Computed values

CuAgCl₆ in P312, trigonal; PET-MAD-S 1.6 (machine-learned potential); unit cell volume 171.8 Å³; number of atoms in the cell 8
CuKTe in P6̄m2, hexagonal; r2SCAN+rVV10; conventional cell volume (3 atoms) 84.39 Å³
Mo₃BaTe₃ in P6₃/m, hexagonal; r2SCAN+rVV10; unit-cell volume 363.3 Å³; number of atoms in the cell 14; volume per atom 25.95 Å³
AlSb (aluminum antimonide) in P4₂/mnm, tetragonal; HSE06 hybrid DFT; conventional cell volume (Z = 4) 247.1 Å³; volume per atom 30.89 Å³
NiPtSe₄ in C2/m, monoclinic; DFT-LDA; cell volume 217.7 Å³; number of formula units Z 2
Si₂Se₃Cl₂ in Imm2, orthorhombic; r2SCAN+D4; cell volume V (Z = 2) 376.0 Å³
CuBa₂O₃ in Immm, orthorhombic; r2SCAN+rVV10; unit cell volume 201.3 Å³; number of atoms in the cell 12
OsTiSi in Ima2, orthorhombic; r2SCAN meta-GGA; unit-cell volume (36 atoms) 511.9 Å³; volume per atom 14.22 Å³
ScLuS₂ in P3̄m1, trigonal; PET-OMat-S (machine-learned potential); unit cell volume 301.4 Å³; number of atoms in the cell 16; volume per atom 18.84 Å³
Li3Np3RuS8 in R-3m; r2SCAN meta-GGA; unit-cell volume (hexagonal axes, 45 atoms) 948.6 Å³
TlCdCsCl₆ in P312, trigonal; rev-vdW-DF2; unit cell volume (9 atoms) 305.1 Å³; volume per atom 33.90 Å³
CPb₉ in I4̄, tetragonal; r2SCAN meta-GGA; unit cell volume (20 atoms) 630.1 Å³
CuSrSi in P6₃/mmc, hexagonal; r2SCAN meta-GGA; conventional cell volume (Z = 2) 135.8 Å³; volume per atom 22.63 Å³
Au₄Y in I4/mmm, tetragonal; PET-OMAD-S (machine-learned potential); unit cell volume (Z = 2) 195.9 Å³; volume per atom 19.59 Å³
K₂SiO₃ (potassium metasilicate) in Cmc2₁, orthorhombic; GGA-PBE; volume of the conventional unit cell 410.0 Å³; number of atoms in the cell 24
Sn₄Ga₂Mn₆Lu in P6/mmm, hexagonal; r2SCAN meta-GGA; conventional cell volume (13 atoms) 232.8 Å³
Ga₂InLaS₆ in P4/mmm, tetragonal; GGA-PBEsol; conventional cell volume 212.5 Å³; number of atoms in the cell 10
BiPdBaO₆ in P312, trigonal; GGA-PBEsol; conventional cell volume (Z = 1) 144.4 Å³; volume per atom 16.05 Å³
BaO₂ (barium peroxide) in P6₃/mmc, hexagonal; r2SCAN meta-GGA; cell volume (Z = 2) 118.7 Å³
RbBiZrS4 in P2/m; r2SCAN+rVV10; unit cell volume (Z = 1) 210.0 Å³
In₃BSb₄ in Pm, monoclinic; GGA-PBE; unit cell volume 249.8 Å³; number of formula units Z 1
ordered Mg₀.₄Hg₀.₂Zn₀.₄S in R3m, rhombohedral; GGA-PBEsol; cell volume (hexagonal axes, 30 atoms) 650.6 Å³; volume per atom 21.69 Å³
BiBr₃ (bismuth tribromide) in C2/m, monoclinic; r2SCAN+rVV10; unit-cell volume (16 atoms) 564.2 Å³; volume per atom 35.26 Å³
AlRuMnMo in F4̄3m, cubic; r2SCAN meta-GGA; volume of the conventional unit cell 225.8 Å³; number of atoms in the cell 16
Ag₃Pt in Pm3̄m, cubic; r2SCAN meta-GGA; unit cell volume (4 atoms) 66.66 Å³
Pt10InSn in C2/m; GGA-PBEsol; cell volume (Z = 2) 376.5 Å³
AlRhMnNb in F4̄3m, cubic; DFT-LDA; volume of the unit cell 216.7 Å³; number of formula units Z 4
YRh2Si2 in I4/mmm; HSE06 hybrid DFT; conventional cell volume (10 atoms) 161.0 Å³
Re4Ga5Si3 in P4mm; r2SCAN meta-GGA; volume of the conventional unit cell 165.6 Å³; number of atoms in the cell 12
RuMoW in P4/nmm, tetragonal; SevenNet-l3i5 (machine-learned potential); cell volume V (Z = 2) 92.63 Å³
K2PdTe2 in Immm; r2SCAN meta-GGA; unit-cell volume 328.0 Å³; number of formula units Z 2; volume per atom 32.80 Å³
MoSSe in P3̄m1, trigonal; DFT-LDA; cell volume V (6 atoms) 106.8 Å³; volume per atom 17.80 Å³